{"compound": "CuGaRhO4", "space_group": "P4122", "method": "HSE06", "largest absolute integrated magnetization in any Cu atomic sphere [Bohr magnetons]": 0.76}
{"compound": "Ti4CrC4", "space_group": "I4/m", "method": "r2SCAN", "heat of formation [eV atom⁻¹]": -0.79}
{"compound": "monoclinic Rb2Zn2Si8O19", "space_group": "C2", "method": "r2SCAN", "heat of formation [eV atom⁻¹]": -2.79}
{"compound": "trigonal LaMg2P2", "space_group": "P-3m1", "method": "r2SCAN", "plasma frequency [eV]": 3.51, "v_F,rms [×10⁵ m/s]": 5.73, "electrical resistivity times electron MFP [×10⁻¹⁶ Ω m²]": 23.2, "smallest intraband plasma frequency [eV]": 0.75, "max. plasma freq. [eV]": 4.26, "electrical resistivity times electron mean free path (ρ·λ) for transport along the best axis [×10⁻¹⁶ Ω m²]": 15.7}
{"compound": "cubic W7Ir", "space_group": "Pm-3", "method": "r2SCAN", "average volume per atom [A^3/atom]": 15.8}
{"compound": "tetragonal Ta2VO6", "space_group": "P42/mnm", "method": "r²SCAN+U", "conduction-band effective mass parallel to the ab plane [m0]": 5.8, "electron m* (∥ c) [m0]": 0.96}
{"compound": "monoclinic Ag2TeO3 (100) surface", "space_group": "P21/c", "system": "Ag2O termination above TeO, from the bulk band edges", "method": "HSE06", "CBM depth below vacuum [eV]": 2.77}
{"compound": "tetragonal ScCuAg2", "space_group": "I-4m2", "method": "r2SCAN", "second-order elastic constant C11 [GPa]": 132, "second-order elastic constant C12 [GPa]": 86.1, "second-order elastic constant C13 [GPa]": 94.6, "second-order elastic constant C33 [GPa]": 135, "second-order elastic constant C44 [GPa]": 64.4, "second-order elastic constant C66 [GPa]": 45.4}
{"compound": "MgMnTi2O6", "space_group": "R3", "system": "interstitial He", "method": "r2SCAN", "remark": "in a cell of 20 atoms", "binding energy of a single interstitial He atom [eV]": -1.19, "relaxation volume of one He interstitial [Å^3]": 3.0}
{"compound": "orthorhombic La3BC3", "space_group": "Cmcm", "method": "r2SCAN", "electric field gradient (EFG) V_zz at boron nuclei [×10²¹ V/m²]": -3.17, "B-site field-gradient asymmetry parameter": 0.07, "B quadrupolar coupling magnitude [MHz]": 3.11, "highest ν_NQR(B) [MHz]": 1.56}
{"compound": "orthorhombic AlGe5", "space_group": "Pmm2", "method": "r2SCAN", "average volume per atom [A^3/atom]": 21.9}
{"compound": "monoclinic CsRbSiTe2S", "space_group": "C2/m", "method": "r²SCAN+rVV10 shifted to the HSE06 gap", "optical absorption edge at 1 μm⁻¹ (direct transitions only) [eV]": 3.21, "computed optical absorption onset relative to E_g [eV]": 0.41, "optical absorption edge at 10 μm⁻¹ (direct transitions only) [eV]": 3.43, "direct absorption coefficient at 589 nm [per μm]": 0.00, "ideal PCE at 0.5 μm absorber thickness (direct transitions only) [%]": 2.8}
{"compound": "tetragonal BaAgSF", "space_group": "P4/nmm", "system": "Ba_{Ag} defect", "method": "r²SCAN with HSE06 band edges", "remark": "further charges may be stable", "number of unpaired electrons in the +1 charge state": 0.00, "number of unpaired electrons in the 0 charge state": 1}
{"compound": "triclinic C13H10ClNO2", "space_group": "P-1", "method": "r²SCAN+rVV10", "d_NN(H–O) [angstrom]": 1.01, "d_NN(H–N) [angstrom]": 1.02, "d_NN(C–H) [angstrom]": 1.08, "d_NN(C–O) [angstrom]": 1.25, "d_NN(C–N) [angstrom]": 1.37, "nearest-neighbour C–C distance [angstrom]": 1.38}
{"compound": "tetragonal LiIrSn4", "space_group": "I4/mcm", "system": "holes", "method": "HSE06 + SOC", "peak thermoelectric power factor per relaxation time at room temperature [×10¹⁰ W/(m K² s)]": 8.0, "peak thermoelectric power factor per relaxation time at 600 K [×10¹⁰ W/(m K² s)]": 12, "peak thermoelectric power factor per relaxation time at 900 K [×10¹⁰ W/(m K² s)]": 11}
{"compound": "Na3Mn(BO3)(PO4)", "space_group": "P21/m", "method": "r²SCAN+U", "O 2p PDOS per atom integrated over occupied states": 5.1, "centre of gravity of the occupied O 2p states with respect to the top of the valence band [eV]": -3.12}
{"compound": "Ga(NH3)F3", "space_group": "Aem2", "method": "r²SCAN and r²SCAN+rVV10", "refractive index for light polarized along the a axis": 1.507, "refractive index for light polarized along the b axis": 1.514, "refractive index n_c (E ∥ c)": 1.515}
{"compound": "rhombohedral In4Ga3P3As4", "space_group": "R3m", "system": "uniaxially strained by +1.5% along [0001]", "method": "r2SCAN", "average transverse strain [%]": -0.315}
{"compound": "trigonal Y3Mg2Sn", "space_group": "P-3m1", "method": "r2SCAN", "shear elastic modulus [GPa]": 30.1, "Young's modulus [GPa]": 75.9, "lateral contraction ratio ν": 0.26, "ρ [g/cm³]": 4.49, "bulk modulus of elasticity [GPa]": 52.9, "universal anisotropy index A^U": 2.8}
{"compound": "rhombohedral W4Cr3", "space_group": "R-3m", "method": "r2SCAN", "ρ [g/cm³]": 14.95, "mean NN distance [angstrom]": 2.620, "a-axis lattice constant [angstrom]": 4.298, "unit cell dimension c [angstrom]": 18.56, "mean Cr-site bond distance (CN = 8) [angstrom]": 2.636}
{"compound": "I4/mcm Hf2Si(101) on Pna21 ZnSiN2(010)", "method": "r²SCAN+rVV10", "remark": "this method failed a lab check: work of separation", "interfacial work of separation [J m⁻²]": 2.80}
{"compound": "Mn2Au(001) contact to cubic GaN(100)", "method": "r²SCAN+rVV10 with HSE06 band edges", "remark": "this method failed a lab check: a barrier's change between two metals on one substrate", "E_c − E_F at the interface [eV]": 0.611, "E_F − E_v at the interface [eV]": 2.39}
{"compound": "I4/mmm In(110) on I4/m Ti5Se4(110)", "method": "r²SCAN+rVV10", "interfacial work of separation [J m⁻²]": 0.960, "shortest nearest-neighbour distance across the interface [angstrom]": 3.02, "Φ(In) − Φ(Ti5Se4) [eV]": 0.559}
{"compound": "tetragonal PtPd4Cu4", "space_group": "I4/mmm", "method": "HSEsol", "computed energy gap [eV]": 0.00}